Calculated properties

Compound, Space group, System, Method, Remark, Conduction band minimum below the vacuum level [eV]
KBr3 (potassium tribromide), "P-1, No. 2", "(001) surface plane, 21.0 Å thick layer", r²SCAN, -, 4.5
BiIrS, "Pca21, No. 29", "(100) surface plane, 12.3 Å thick layer", HSE, -, 4.3
La2SiO5 (lanthanum oxyorthosilicate), "P21/c, No. 14", "(100) surface plane, outermost layer O, subsurface La, from the bulk band edges", HSE, -, -0.3
Zn2SrN2, "P-3m1, No. 164", "(0001) surface plane, outermost layer Zn, subsurface N, from the bulk band edges", HSE, -, 2.8
DyCl3 (dysprosium(III) chloride), "Cmcm, No. 63", "(010) surface plane, outermost layer Cl, subsurface 2 Cl, from the bulk band edges", r2SCAN+rVV10, 4f levels left out, 3.9
BaAl2S4 (barium thioaluminate), "I422, No. 97", "(100) surface plane, 3.8 Å thick layer", HSEsol+SOC, -, 2.5
LuWO4, P2/c, "(010) surface, ending in 2 O over Lu, from the bulk band edges", HSE, -, 3.9
CdBeSi2P4, "I-4, No. 82", "(001) surface plane, outermost layer half a layer of P, subsurface BeSi, from the bulk band edges", r²SCAN, -, 4.5
HgCu2SiSSe3, "Cm, No. 8", "(010) surface plane, 8.0 Å thick layer", HSE, -, 4.3
ZnCd2Se2S, "Cmc21, No. 36", "(100) surface plane, outermost layer CdSe, subsurface ZnS, from the bulk band edges", r2SCAN+rVV10, -, 4.6
InPt2Hf2Sb, "I-42d, No. 122", "(112) surface plane, outermost layer InSb, subsurface 2 Pt, from the bulk band edges", r²SCAN, -, 3.7
PbGe2Br6, -, "neutral Pb-on-Ge antisite in a sheet, 27-atom cell", GGA-PBEsol, -, 4.2
CdRb4Br6, "R-3c, No. 167", "(10-11) surface plane, outermost layer Br, subsurface half a layer of Rb and Rb, from the bulk band edges", HSE, -, 1.7
AlGa5P4As2, "Cm, No. 8", "(010) surface plane, 17.5 Å thick layer", optB88-vdW, -, 4.2
RhSbS, "P213, No. 198", "(110) surface plane, outermost layer S, subsurface Rh, from the bulk band edges", HSE, -, 4.0
LuTeH, "P-6m2, No. 187", "(11-20) surface plane, 7.7 Å thick layer", HSE, -, 3.2